DFT results

1. monoclinic As1 Ga3 Se3 (Cm, No. 8): r2SCAN + SOC (remark: The undoped crystal's own electrons and holes change the coefficient by 10 μV/K or more up to 10¹⁸ per cm³ at 900 K, and the second set's often at heavier doping and lower temperature too. Those values hang on the gap, and on giving electrons and holes the same relaxation time. r2SCAN usually makes a gap too narrow. HSE06 gives these bands a gap of 1.31 eV) undoped conductivity over relaxation time (600 K) 0.0025 ×10¹⁸ per Ω m s, undoped conductivity over relaxation time (900 K) 0.057 ×10¹⁸ per Ω m s
2. baddeleyite-type niobium(V) oxynitride: r2SCAN+rVV10 density 6.39 g/cm³, energy above competing phases -77 meV/atom, cohesive energy 6.86 eV/atom